* K2Mo2O5(C2O4)2·2H2O (P21/c, No. 14): r2SCAN+U+rVV10 mean Bader charge on potassium atoms 0.90 e, mean Bader charge on molybdenum atoms 2.83 e, mean Bader charge on hydrogen atoms 0.65 e, mean Bader charge on carbon atoms 1.74 e, mean Bader charge on oxygen atoms -1.14 e
* Cu3La2Ca (P4/mmm, No. 123): r²SCAN unscreened plasma energy of the conduction electrons 4.47 eV, minimum Drude plasma frequency over polarization directions 3.52 eV, first (lowest) plasmon energy 11.19 eV, plasmonic FOM (−Re ε/Im ε) at 633 nm 0.12, solar absorptance at zero transmittance 39 %, T_lum (film thickness 10 nm) 33 %
* GaIrBe4 (F-43m, No. 216): PET-OMAD-S (machine-learned potential) lowest q = 0 optical phonon frequency ν_opt (minus sign if imaginary) 174.8 1/cm, orientation-averaged phonon thermal conductivity at room temperature 16.60 W m⁻¹ K⁻¹, average lattice thermal conductivity of the isotopically pure crystal at room temperature 16.71 W m⁻¹ K⁻¹
* InMg3Sc4 (I4/mmm, No. 139): r²SCAN magnetic moment per atom 0.0 μB per atom
* Hf3N4 (hafnium(IV) nitride) (C2/m, No. 12), electron trapped by its own lattice distortion: r²SCAN (remark: no self-trapped carrier was found) polaron binding energy 0.00 eV
* CrPbSeO6 (C2, No. 5): HSE06 calculated smallest direct band-gap energy Eg,dir 2.02 eV, calculated band gap including spin-orbit coupling 1.94 eV
* Sn2Ag3Si3P6 (I-43m, No. 217), inner-shell 2p electrons of P atoms, reference: CoP, in space group 62: r²SCAN binding energy below the valence band edge 129.09 eV, core-level shift (CLS) -0.41 eV, initial-state core-level shift -0.69 eV, final-state relaxation component of ΔBE 0.28 eV
* AlLiK2P2 (Ibam, No. 72), silicon at the aluminum position (Si_Al): r2SCAN with HSE06 band edges unpaired electron count at charge +1 0.00, unpaired electron count at charge 0 1, unpaired electron count at charge -1 0.00
* Cd3PI2Cl (Pm, No. 6): r2SCAN+rVV10 shifted to the HSE06 gap RI (long-wavelength limit) 2.21, electronic contribution to the dielectric constant 4.88, refractive index at 589 nm 2.39, long-wavelength birefringence 0.031, Δn at 589 nm 0.074, direct absorption onset at α = 1 μm⁻¹ 2.29 eV
* non-crystalline aluminum tantalum silicon oxide (Al0.7Ta0.19Si0.11O1.745): a learned potential dens. 4.034 g/cm^3, number of atoms per unit volume 79.122 atoms/nm³, ⟨CN_cation⟩ 4.619
* K2AuPuO6 (I4/mmm): r2SCAN+U avg. Bader vol. (K) 18.9 Å3, avg. Bader vol. (Au) 17.0 Å3, avg. Bader vol. (Pu) 12.9 Å3, avg. Bader vol. (O) 14.5 Å3
* SrCaPt2Zn2 (P-3m1): r²SCAN EFG Vzz (Sr) -4.69 ×10²¹ V/m², Sr-site field-gradient asymmetry parameter 0.00, Sr quadrupolar coupling constant CQ (absolute value) 34.6 MHz, highest Sr NQR frequency 5.76 MHz, EFG Vzz (Ca) -0.94 ×10²¹ V/m², Ca-site field-gradient asymmetry parameter 0.00
* Al3WSc2 (P63/mmc, No. 194): r²SCAN ε″ (interband, 0.5 eV) 50, ε″ (interband, 0.75 eV) 45, ε″ (interband, 1 eV) 34, ε″ (interband, 1.25 eV) 24, ε″ (interband, 1.5 eV) 23, ε″ (interband, 2 eV) 23
* Ti2Cu3 on Ge(001): r2SCAN with HSE06 band edges (remark: this method failed its lab check) electron injection barrier 0.46 eV, hole injection barrier 0.19 eV
* Pt4Zr3Si4 (Immm, No. 71): r²SCAN electronic density of states at the Fermi level N(EF) 0.19 per eV per atom
* cubic LaB6(111)/orthorhombic Ca3VN3(010) junction: r2SCAN+rVV10 shortest nearest-neighbour distance across the interface 2.51 Å, interface dipole potential step ΔV 1.66 eV
* PuNpS3 (Pnma, No. 62): HSE06 calculated energy gap 0.1 eV
* Ni2La2I (P-6m2, No. 187): r2SCAN+rVV10 number of electrons in occupied 5p states per I atom 5.2, I 5p-band center vs. EF (occupied states) -4.98 eV
* Al3MnSr (Pm-3m, No. 221): r²SCAN ħω_p 1.30 eV, root mean square (RMS) electron velocity on the Fermi surface 4.18 ×10⁵ m/s, electrical resistivity times electron MFP 124 ×10⁻¹⁶ Ω m²
* tetragonal Pb2ZrTiO6(100) [perovskite (110)]/cubic ZnAl2O4(110) junction, coincidence cell 2: r2SCAN+rVV10 interfacial work of separation 3.05 J m⁻², shortest nearest-neighbour distance across the interface 1.81 Å, interface dipole potential step ΔV -1.21 eV
* AlY (Pm-3m, No. 221): r²SCAN ε″ (interband, 3 eV) 16, ε″ (interband, 5 eV) 3.8
* K2Ce(PO4)2 (P21/c): r2SCAN shifted to the HSE06 gap RI (long-wavelength limit) 1.83, electronic contribution to the dielectric constant 3.36, refractive index at 589 nm 1.93, long-wavelength birefringence 0.057, Δn at 589 nm 0.080, reciprocal dispersive power 8.6
* Ga2O3(01−12) (corundum structure) with a Pd(111) overlayer: r2SCAN+rVV10 (remark: this method failed a lab check: a work of adhesion's change between two substrates) interfacial work of separation 1.61 J m⁻², adhesion work (no more than twice the surface energy of the metal) 1.61 J m⁻², contact angle (CA) 98 degrees
* RbOsTeO6 (P312): r²SCAN Os spin moment magnitude (with SOC) 1.24 μ_B
* Ga3Pt4CoY2 (P-4m2, No. 115): r²SCAN ħω_p 3.36 eV, root mean square (RMS) electron velocity on the Fermi surface 4.09 ×10⁵ m/s, electrical resistivity times electron MFP 19.1 ×10⁻¹⁶ Ω m², smallest principal plasma frequency 1.95 eV, Drude plasma energy (maximum over directions) 3.87 eV, resistivity–mean free path product along the best axis 14.4 ×10⁻¹⁶ Ω m²
* Cu2Mg2Sr3P4 (P-3m1, No. 164), calculated at 600 K: r²SCAN median heat-carrier MFP 12 nm, median group speed of heat-conducting phonon modes 2.6 km s⁻¹, κ-weighted median phonon relaxation time 4.3 ps
* FeCaKBr5 (C2/c, No. 15): r2SCAN+U+rVV10 EFG Vzz (K) 1.87 ×10²¹ V/m², K-site field-gradient asymmetry parameter 0.19, K quadrupolar coupling constant CQ (absolute value) 2.73 MHz, highest K NQR frequency 1.37 MHz, EFG Vzz (Ca) -2.38 ×10²¹ V/m², Ca-site field-gradient asymmetry parameter 0.25
* CoSbSe (P2/m, No. 10), (100) slab: r²SCAN molecular NH3 adsorption energy (DFT, r2SCAN) -0.16 eV
* Zr7Cs2CI18 (R-3, No. 148): r2SCAN+rVV10 distance to the convex hull 0.0 meV/atom, cohesive energy (E_coh) 4.01 eV per atom, crystallographic density Dx 5.41 g/cm^3, formation enthalpy with spin-orbit coupling -1.234 eV per atom
* IrRhMgY (F-43m, No. 216): r²SCAN ħω_p 6.16 eV, root mean square (RMS) electron velocity on the Fermi surface 7.42 ×10⁵ m/s, electrical resistivity times electron MFP 9.85 ×10⁻¹⁶ Ω m²
* Y3MgAlS7 (P63): r²SCAN rms displacement of S along c at 298 K 0.086 Å, rms vibrational amplitude of sulfur in a direction perpendicular to c at 298 K 0.088 Å
* monoclinic hafnium oxide: r²SCAN E_form -3.8 eV per atom [measured: formation enthalpy -1144.7 kJ/mol (monoclinic, 298 K)]